Computed values

r2SCAN run on triclinic Ir2Te5 [P-1, #2] finished: magnetic moment = 0.00 μB per formula unit
r2SCAN run on tetragonal La2YGa3Al2O12 [I41/acd, #142] finished: total spin moment = 0.00 μB per formula unit
PBEsol run on CrFe3Se4 [P-43m] (remark: doubtful; another spin order may be lower) finished: total spin moment = 7.81 μB per formula unit
LDA run on tetragonal Ti2Co3Al [P4/mmm, #123] finished: net magnetic moment = 0.00 μB per formula unit
optB86b-vdW run on hexagonal NbCo3 [P63mc, #186] finished: magnetic moment = 1.93 μB per formula unit
r2SCAN run on orthorhombic AlV2O4 [Imma, #74] finished: magnetic moment per formula unit = 0.00 μB
r²SCAN+rVV10 run on trigonal ScIn7N8 [P3m1, #156] finished: magnetic moment = 0.00 μB/formula unit
HSE06 run on Fe2Co3Ni4 [C2/m] finished: total magnetic moment = 14.85 μB/formula unit
r2SCAN run on tetragonal Ta5Cu3 [I4/mcm, #140] finished: total magnetic moment = 0.00 μB/formula unit
PBEsol run on Ba2MgB2N4 [I-42d] finished: M_tot = 0.00 μB per formula unit
PBE run on tetragonal FeNiB2 [I-4m2, #119] (remark: another spin order may be lower) finished: magnetic moment per formula unit = 1.08 μB
r2SCAN run on AsSeS [Fdd2] finished: total magnetic moment = 0.00 μB/formula unit
r²SCAN+U run on CuIrO2 [P63/mmc] finished: total magnetic moment = 0.00 μB/formula unit
r²SCAN+rVV10 run on rhombohedral Ba3Ac2Sb2Se3 [R3m, #160] finished: magnetic moment = 0.00 μB per formula unit
r2SCAN run on trigonal Hf2ZrC3 [P-3m1, #164] finished: total spin moment = 0.00 μB/formula unit
r2SCAN run on tetragonal Mn2HgSi [P4/mmm, #123] (remark: another spin order may be lower) finished: total spin moment = 5.73 μB per formula unit